Simulation summary

Q: What does r²SCAN give for LuNi2Si (lutetium nickel silicide) (No. 194)?
A: The volume of the conventional unit cell is 118.0 Å³ and the number of atoms in the cell is 8.

Task: estimate the r²SCAN result for the Cu-Au-Al compound Cu3AuAl (No. 198).
Answer: cell volume V 274.8 Å³ and number of atoms in the cell 20

Q: What does PBEsol give for TiGeO4 (No. 65)?
A: The cell volume (12 atoms) is 119.1 Å³.

Q: What does r2SCAN+rVV10 give for KYCu2P2 (P-3m1)?
A: The cell volume V (6 atoms) is 118.7 Å³ and the volume per atom is 19.78 Å³.

Task: estimate the SevenNet-0 (machine-learned potential) result for Al5N3O3 (No. 25).
Answer: unit cell volume 128.5 Å³ and number of formula units Z 1

Q: What does r2SCANh give for MgAu2Cl4 (magnesium gold chloride) (No. 10)?
A: The volume of the conventional unit cell (7 atoms) is 198.1 Å³ and the volume per atom is 28.30 Å³.

Q: What does HSE06 give for DyZnAsO (No. 166)?
A: The unit cell volume (hexagonal axes) is 418.6 Å³, the number of atoms in the cell is 24 and the volume per atom is 17.44 Å³.

Q: What does r²SCAN give for half-Heusler TiFeSb?
A: The cell volume is 215.8 Å³, the number of atoms in the cell is 12 and the volume per atom is 17.98 Å³.

Q: What does PBEsol give for Hf5ZrC2 (C2)?
A: The volume of the conventional unit cell is 283.2 Å³ and the number of formula units Z is 2.

Task: estimate the HSE06 result for BeP2 (beryllium phosphide) (No. 14).
Answer: unit-cell volume (Z = 8) 385.7 Å³

Q: What does rVV10 give for SbNbS4 (No. 187)?
A: The conventional cell volume (6 atoms) is 130.9 Å³.

Task: estimate the GAM result for Ti3SnC (titanium tin carbide) (No. 221).
Answer: volume of the conventional unit cell (Z = 1) 75.34 Å³ and volume per atom 15.07 Å³

Q: What does r²SCAN give for Mg2SnPbS2Se2 (No. 8)?
A: The unit cell volume (16 atoms) is 370.7 Å³.

Q: What does PBEsol give for RhAl3 (Pm-3m)?
A: The volume of the unit cell is 56.72 Å³ and the number of formula units Z is 1.

Task: estimate the HSE06 result for La4W6O23F (P-1).
Answer: volume of the unit cell 1055 Å³ and number of formula units Z 2

Task: estimate the rev-vdW-DF2 result for LiO8 (lithium oxide) (No. 8).
Answer: volume of the conventional unit cell 191.0 Å³ and number of atoms in the cell 18

Q: What does PBEsol give for the Y-Ti-Ir compound YTi2Ir2 (No. 139)?
A: The volume of the conventional unit cell is 187.6 Å³ and the number of atoms in the cell is 10.

Task: estimate the r2SCAN+rVV10 result for TiCo2Ge (titanium cobalt germanide) (No. 139).
Answer: unit-cell volume 96.90 Å³ and number of atoms in the cell 8

Task: estimate the PBE result for Pb2FeNbO6 (Amm2).
Answer: unit cell volume (20 atoms) 267.5 Å³

Q: What does PET-OMat-S (machine-learned potential) give for WB (P21/m)?
A: The unit cell volume is 42.02 Å³ and the number of formula units Z is 2.

Task: estimate the PBEsol result for Rb4IrO4 (C2/m).
Answer: unit cell volume (Z = 2) 379.6 Å³

Task: estimate the PET-MAD-S 1.6 (machine-learned potential) result for Mg2AgAlS4 (magnesium silver aluminum sulfide) (No. 39).
Answer: unit cell volume (Z = 4) 705.4 Å³ and volume per atom 22.04 Å³

Task: estimate the LDA result for alpha-GeSe (remark: doubtful: it relaxed to a cell whose proportions differ from the given one's by over 8%).
Answer: unit-cell volume 170.9 Å³ and number of atoms in the cell 8

Q: What does PET-OMAD-S+D3(BJ) (machine-learned potential) give for Ge3Si3N8 (No. 6)?
A: The conventional cell volume is 157.6 Å³, the number of formula units Z is 1 and the volume per atom is 11.26 Å³.

Task: estimate the HSE12 result for LaNi2Si (lanthanum nickel silicide) (No. 59).
Answer: volume of the conventional unit cell 138.4 Å³, number of atoms in the cell 8 and volume per atom 17.30 Å³

Task: estimate the r2SCAN+rVV10 result for BaZnSi2Te6 (No. 1).
Answer: unit-cell volume 326.4 Å³ and number of atoms in the cell 10

Q: What does PBEsol give for the Fe-Co-In-Ga compound Fe4Co8InGa3 (No. 221)?
A: The cell volume V is 184.7 Å³ and the number of formula units Z is 1.

Q: What does PBE give for In3Ga5Sb8 (indium gallium antimonide) (No. 156)?
A: The unit cell volume (16 atoms) is 519.8 Å³.

Q: What does PET-OMat-S (machine-learned potential) give for ScNbCo2Sb2 (scandium niobium cobalt antimonide) (No. 31)?
A: The cell volume (12 atoms) is 218.2 Å³.

Task: estimate the r2SCAN+U result for Li3Mn2(PO4)3 (No. 2).
Answer: volume of the conventional unit cell (40 atoms) 452.4 Å³

Task: estimate the rVV10 result for AuAlSnSe4 (gold aluminum tin selenide) (No. 82).
Answer: volume of the unit cell (14 atoms) 379.9 Å³

Task: estimate the r2SCAN+rVV10 result for Cs3LaU2Se9 (cesium lanthanum uranium selenide) (No. 164).
Answer: unit cell volume (15 atoms) 505.3 Å³